Al₄MgGeN₆ in P2₁, V_N defect | the study of a defect in DD-RSH-CAM (with r2SCAN's lattice and size correction) | donor ionisation energy E_C − E_D calculated with DD-RSH-CAM: 2.64 eV | defect acceptor level above the VBM (DD-RSH-CAM): 3.73 eV | DD-RSH-CAM depth of the defect's deepest level from the nearer band edge: 2.64 eV
Cd₂GeSiP₄ in I4̄, vanadium interstitial defect | the study of a defect in DD-RSH-CAM (with r2SCAN's lattice and size correction) | donor ionisation energy E_C − E_D calculated with DD-RSH-CAM: 0.26 eV | DD-RSH-CAM depth of the defect's deepest level from the nearer band edge: 0.92 eV